Compound	Symmetry	System	Method	Remark	Result
Ni₄O₈Sr	R-3m	-	r²SCAN+U shifted to the HSE06 gap	-	refractive index at 589 nm (E ⊥ c) 2.94; refractive index along the c axis at 589 nm 2.27
melt-quenched amorphous titanium tantalum aluminum zirconium oxide (Ta/(Ti+Ta+Al+Zr) = 0.26, Al/(Ti+Ta+Al+Zr) = 0.06, Zr/(Ti+Ta+Al+Zr) = 0.06)	-	-	r²SCAN+rVV10	a learned potential made the glass	density (d) 5.178 g/cm3; Young's modulus E 117.328 GPa; average coordination number of the cations 5.602; mean bond length 1.951 angstrom; formation energy E_f -3.224 eV per atom
Br₆Fr₂InTl	Fm-3m	-	HSE06	without LO-TO splitting	maximum zone-center phonon frequency (no LO-TO splitting) 169 cm⁻¹
ferric arsenate	P3₁21	-	r²SCAN+U	-	net magnetization 0.00 μB/atom
AgMgO₄V	Pnma	Mg_Ag center	r²SCAN with HSE06 band edges	further charges may be stable	number of unpaired electrons in the +1 charge state 0.00; number of unpaired electrons in the 0 charge state 1
V3InC2	P63/mmc	-	r2SCAN	-	logarithmic volume derivative of the magnetic moment 18.6; bulk modulus −V(∂P/∂V) 180 GPa
As₂BaGe	C2/c	-	r²SCAN+rVV10	-	energy separation between the two highest valence bands 0.00 eV
Ag₂Pd₂Sc	C2/m	-	LDA	-	enthalpy of formation -0.48 eV per atom
delafossite CuO₂Y	R-3m	-2% biaxial strain in the (11-20) plane	r2SCAN	-	lowest q = 0 optical phonon frequency ν_opt (minus sign if imaginary) 123.7 cm⁻¹; direction-averaged optical dielectric constant 4.702; directionally averaged long-wavelength refractive index 2.168
monocalcium aluminate	P2₁/c	free holes	HSE06 + spin-orbit coupling	The holes are so heavy that they may hop rather than move in bands, which the calculation assumes	maximum PF/τ at room temperature 1.8 ×10¹⁰ W/(m K² s); maximum PF/τ at 600 K 2.6 ×10¹⁰ W/(m K² s); maximum PF/τ at 900 K 3.4 ×10¹⁰ W/(m K² s)
LaMgO₆RuSr	Pc	-	r2SCAN	-	pressure derivative of the band gap -5.8 meV/GPa; theoretical V(dE_g/dV) 0.86 eV; theoretical direct band gap deformation potential ∂Eg,dir/∂ln V 0.46 eV; logarithmic volume derivative of the magnetic moment 0.17; bulk modulus −V(∂P/∂V) 148 GPa
CaAg2AlS4	I-42m	-	r2SCAN	-	elastic shear modulus 18.5 GPa; elastic modulus 50.3 GPa; Poisson's ratio (μ) 0.36; theoretical density 4.10 g/cm3; bulk modulus −V(∂P/∂V) 58.1 GPa; A^U 0.75
Cu₂EuSb₂	P4/nmm	-	r2SCAN	-	mean Bader effective charge QB of Eu 1.38 e; mean Bader effective charge QB of Cu -0.14 e; mean Bader effective charge QB of Sb -0.55 e
Ag₄AlCaZn₂	R-3m	-	r2SCAN	-	σ_abs/V for a small spherical nanoparticle in water at λ = 400–700 nm 18 μm²/μm³; σ_abs/V for a small spherical nanoparticle in water at λ = 700–1350 nm 2.5 μm²/μm³
C9H16B9NO	P-1	-	r²SCAN+rVV10	-	Pugh's ratio B/G 1.94; speed of longitudinal sound waves 3.83 km/s; transverse sound velocity 2.12 km/s; average sound speed v_avg 2.36 km/s; T_Debye 341 K; amorphous limit of the lattice thermal conductivity 1.1 W/(m K)
Cr(100)/NiO(100) junction	-	-	r²SCAN+rVV10	-	smallest cross-interface atomic separation 1.96 angstrom; interface dipole potential 0.80 eV
indium oxyfluoride	Fddd	(001) face, terminated by a half-occupied layer of F over O, from the bulk band edges	HSE06	-	surface ionisation energy 9.32 eV
AgO₈ScSe₂	C2/m	free holes	r²SCAN + spin-orbit coupling	The holes are so heavy that they may hop rather than move in bands, which the calculation assumes	thermoelectric power (TEP) at room temperature with doping of 1e+18 per cubic centimetre 727 uV/K; thermoelectric power (TEP) at room temperature with doping of 1e+19 per cubic centimetre 529 uV/K; thermoelectric power (TEP) at room temperature with doping of 1e+20 per cubic centimetre 332 uV/K; thermoelectric power (TEP) at room temperature with doping of 1e+21 per cubic centimetre 146 uV/K
ZrMnRh2	Fm-3m	-	r2SCAN	-	NN Mn–Rh separation 2.74 angstrom; NN Zr–Rh separation 2.74 angstrom
inverse Heusler CoFe₂Ti	-	-	r2SCAN	-	magnetic moment on the titanium atom -0.74 μB; magnetic moment on the cobalt atom 1.56 μB
FeGe2O4	P4122	-	r²SCAN+U	-	energy above the ground-state hull 238 meV per atom; theoretical density 5.28 g/cm3
HfSnWSe6	P2	-	r²SCAN+rVV10	-	V/N 26.6 A^3/atom
Ni₄Zn	I4/m	-	r2SCAN	-	net magnetization 0.43 μB/atom
melt-quenched amorphous AlSiON (31.6 at.% Al, 11.1 at.% Si, 32.7 at.% O and 24.6 at.% N)	-	-	r²SCAN+rVV10	a learned potential made the glass; this method failed its lab check; its conductivities tend to be low	κAF(300 K) 1.39 W/(m K); Dth at room temperature 0.610 mm²/s
InNbO4	Pnc2	-	r2SCAN	-	hole polaron coupling constant (Froehlich alpha) 3.29; hole polaron binding energy 258 meV; polaron-renormalised hole mass 5.4 m_e; average LO phonon energy 75 meV
Cu₂HgSe₄Si	I-42m	-	HSE06	-	theoretical minimum vertical band gap 1.002 eV
AgCuO₄P	P2₁/c	-	r2SCAN	-	average Bader volume of Ag 17.7 Å^3; average Bader volume of Cu 10.3 Å^3; average Bader volume of P 2.8 Å^3; average Bader volume of O 12.8 Å^3
AuInSnSe3	Cmcm	-	HSE06 + spin-orbit coupling	-	c-axis Seebeck coefficient αc (undoped, T = 300 K) 79 uV/K; c-axis Seebeck coefficient αc (undoped, T = 600 K) -47 uV/K; c-axis Seebeck coefficient αc (undoped, T = 900 K) -58 uV/K
AgNa₂Se₄U	P2/m	-	r²SCAN+rVV10	-	mean Bader effective charge QB of Na 0.85 e; mean Bader effective charge QB of Ag 0.43 e; mean Bader effective charge QB of U 2.00 e; mean Bader effective charge QB of Se -1.03 e
BeCoTa₄	I422	(100) face, no spin	r2SCAN	-	work function Φ 4.10 eV
CoO₆PtSb	P4₂nm	-	r²SCAN+U	-	enthalpy of formation -1.22 eV per atom
Ag₃Al₄CuLa₂	P-4m2	-	r2SCAN	metallic, and in good metals electrons carry most of the heat	Pugh's ratio B/G 2.58; speed of longitudinal sound waves 4.54 km/s; transverse sound velocity 2.30 km/s; average sound speed v_avg 2.57 km/s; T_Debye 279 K; amorphous limit of the lattice thermal conductivity 0.67 W/(m K)